DFT results

r2SCAN meta-GGA run on orthorhombic FeMnP (space group Pnma) finished: EFG Vzz (P) = 2.67 ×10²¹ V/m², P-site field-gradient asymmetry parameter = 0.64
DFT-LDA run on monoclinic barium iron cobalt oxide (Ba₄FeCoO₆) (space group C2/m) (remark: doubtful: it includes the strain energy of another functional's geometry) finished: formation energy referenced to the Immm phases of Ba₂FeO₃ and Ba₂CoO₃ = -15.77 meV atom⁻¹
HSE06 hybrid DFT run on hexagonal cerium cadmium aluminum sulfide (Ce₃CdAlS₇) (space group P6₃) finished: calculated minimum direct band gap = 3.38 eV
r2SCAN+rVV10 run on monoclinic strontium nickel antimonide (Sr₃Ni₂Sb₄) (space group C2/m) finished: bulk modulus = 52 GPa
r2SCAN meta-GGA run on tetragonal B₂C₂Ce (space group P4/mbm) finished: optical reflectivity R at 450 nm = 28 %, optical reflectivity R at 550 nm = 29 %, optical reflectivity R at 633 nm = 29 %, optical reflectivity R at 650 nm = 29 %
r2SCAN with HSE06 band edges run on cubic Nb₃Sb₂Te₅ (space group I4̄3m), As_Te, 8c site at fractional coordinates (0.34, 0.34, 0.34), growth optimized for forming this defect finished: formation energy ΔEf with the Fermi level at the center of the bandgap = 0.62 eV
r2SCAN+rVV10 run on monoclinic lithium protactinium bromide (LiPaBr₄) (space group C2/m) finished: calculated minimum direct band gap = 0.56 eV, calculated band-gap energy (incl. SOC) = 0.38 eV
Meep, on r2SCAN run on rhombohedral calcium bismuth oxide (Ca₃BiO₆) (space group R3̄) finished: extinction ratio of the wire grid at 248 nm = 1.8 dB, TM transmittance of the wire-grid polarizer at 248 nm = 85 %
mBEEF run on tetragonal Cr-Ni compound CrNi₄ (110) surface (space group I4/m), 11.7 Å thick film finished: work function φ = 4.51 eV
r2SCAN+rVV10 run on triclinic K₂N₂O₅ (space group P1) finished: bulk modulus = 17 GPa
r2SCAN+D3(BJ) run on BTeF (space group P3m1) finished: calculated energy gap = 2.16 eV
r2SCAN+SOC run on tetragonal CdGe₂MgP₄ (space group I4̄) finished: ratio of electrical conductivity to relaxation time at 900 K without doping = 0.00026 ×10¹⁸ per Ω m s
r2SCAN meta-GGA run on tetragonal hafnium titanium nitride (Hf₂TiN₃) (space group I4/mmm), Clᵢ finished: ΔV on adding one Cl atom = 22.0 Å^3, net cell magnetic moment change ΔM for one added Cl atom = 0.00 Bohr magnetons
r2SCAN+rVV10 run on monoclinic As₃La₆P₂Te (space group C2/m) finished: plasma energy ħω_p = 2.70 eV, rms band velocity at the Fermi level = 6.23 ×10⁵ m/s, electrical resistivity times electron MFP = 42.9 ×10⁻¹⁶ Ω m², plasma frequency along the direction where it is lowest = 2.42 eV, Drude plasma energy (maximum over directions) = 2.91 eV, resistivity–mean free path product along the best axis = 37.4 ×10⁻¹⁶ Ω m²
r2SCAN meta-GGA run on monoclinic palladium gold antimonide (Pd₆AuSb₂) (space group C2/m) finished: number of 5p electrons per antimony atom in filled states = 3.2, occupied Sb 5p band center relative to the Fermi level = -4.58 eV
r2SCAN meta-GGA run on monoclinic Ca-Ni-Zn compound Ca₂NiZn (space group P2₁/m) finished: wavelength at the reflectance minimum = 470 nm, reflectance at the dip minimum = 55 %